Simulation summary

CsInZnSe2 (Cmme, No. 67) by MACE-MPA-0 (machine-learned potential) -> unit cell volume (Z = 4) 734.2 Å³, volume per atom 36.71 Å³
SrPa2O6 (I4/mmm, No. 139) by DFT (r2SCAN) -> unit cell volume 247.0 Å³, number of atoms in the cell 18, volume per atom 13.72 Å³
rhodonite (CaMn4Si5O15) by r2SCAN+U -> unit cell volume 590.0 Å³, number of atoms in the cell 50
La3NiPd3 (Imm2, No. 44) by DFT (r2SCAN) -> unit cell volume (14 atoms) 330.4 Å³
Ti3Mn2Pt (P4/mmm, No. 123) by DFT (r2SCAN) -> cell volume V 82.98 Å³, number of atoms in the cell 6
FeCoPt (I4mm, No. 107) by DFT (r2SCAN) -> unit-cell volume 77.58 Å³, number of atoms in the cell 6
BaMg2Zn2Ge2 (R-3m) by DFT (PBEsol) -> unit cell volume (hexagonal axes) 447.2 Å³, number of atoms in the cell 21, volume per atom 21.29 Å³
CsCl-type AlRh by DFT (PBE) -> unit cell volume 27.04 Å³, number of formula units Z 1